DFT results

Na5Mg3Mn2Se10 in C2/m; r2SCAN (remark: the magnetic order is undecided); magnetic moment per formula unit 5.45 μB